Q: What does GFN1-xTB (tight binding) give for W2MoReS8 (P-6m2) (remark: doubtful: it relaxed to a cell whose proportions differ from the given one's by over 8%)?
A: The conventional cell volume (Z = 1) is 207.3 Å³.

Q: What does PBEsol give for CoNi2Si6 (I4/mmm)?
A: The conventional cell volume is 229.1 Å³, the number of atoms in the cell is 18 and the volume per atom is 12.73 Å³.

Q: What does PBE give for AgCu2Ga (F-43m)?
A: The conventional cell volume is 229.6 Å³ and the number of formula units Z is 4.

Task: estimate the MACE-MPA-0 (machine-learned potential) result for LaZnSi (Imma).
Answer: conventional cell volume (12 atoms) 271.3 Å³

Q: What does r²SCAN give for La2OTe2 (C2/m)?
A: The conventional cell volume (Z = 4) is 609.8 Å³.

Q: What does PBEsol give for PbVGe2 (P4/mmm)?
A: The conventional cell volume is 91.99 Å³ and the number of formula units Z is 1.

Q: What does r²SCAN give for Na2LiPd2 (I4/mmm)?
A: The conventional cell volume (10 atoms) is 188.4 Å³ and the volume per atom is 18.84 Å³.

Task: estimate the MACE-MPA-0 (machine-learned potential) result for RbLuS2 (P6_3/mmc).
Answer: conventional cell volume (8 atoms) 212.9 Å³ and volume per atom 26.61 Å³

Task: estimate the r2SCAN+rVV10 result for ordered Rb0.875Li0.125C6Cl (Pm).
Answer: conventional cell volume (64 atoms) 922.9 Å³

Task: estimate the PET-OMat-S (machine-learned potential) result for Ru4NiPdAl4 (Amm2).
Answer: conventional cell volume (20 atoms) 271.6 Å³

Task: estimate the r²SCAN result for Ca2Pt6Ge (C2/m).
Answer: conventional cell volume (18 atoms) 324.4 Å³

Q: What does PBE give for bismuth vanadate (P321)?
A: The conventional cell volume (18 atoms) is 421.2 Å³.

Task: estimate the HSE06 result for In3Ag2Co2Sb3 (P3m1).
Answer: conventional cell volume 212.4 Å³, number of formula units Z 1 and volume per atom 21.24 Å³

Task: estimate the HSE06 result for Sr3Ga2O6 (I4/mmm).
Answer: conventional cell volume (Z = 2) 298.8 Å³ and volume per atom 13.58 Å³

Q: What does RPBE give for skutterudite cobalt triphosphide?
A: The conventional cell volume (32 atoms) is 469.1 Å³ and the volume per atom is 14.66 Å³.

Task: estimate the LDA result for Pt2CuB (P-3m1).
Answer: conventional cell volume (4 atoms) 50.41 Å³ and volume per atom 12.60 Å³

Task: estimate the r²SCAN result for Ba2NF (R-3m).
Answer: conventional cell volume (hexagonal axes) 275.6 Å³ and number of atoms in the cell 12

Task: estimate the HSE06 result for ScPdAg4 (F-43m).
Answer: conventional cell volume 440.8 Å³ and number of atoms in the cell 24

Task: estimate the PBEsol result for Ni3Au2AgSn2 (Amm2).
Answer: conventional cell volume (16 atoms) 248.4 Å³

Task: estimate the HSE06 result for SrCoTeO5 (C2/c).
Answer: conventional cell volume (32 atoms) 440.0 Å³

Q: What does PET-OMat-S (machine-learned potential) give for In2AlN2Sb (P3m1)?
A: The conventional cell volume is 232.3 Å³ and the number of formula units Z is 2.

Task: estimate the PBE result for Sr2LaTaAs4 (C2/m).
Answer: conventional cell volume (16 atoms) 427.2 Å³

Task: estimate the r²SCAN result for Hf2W3Os (R-3m).
Answer: conventional cell volume (hexagonal axes, Z = 3) 319.5 Å³

Task: estimate the BLYP result for HfTi3Si2Ge2 (Pmmm).
Answer: conventional cell volume 139.7 Å³ and number of formula units Z 1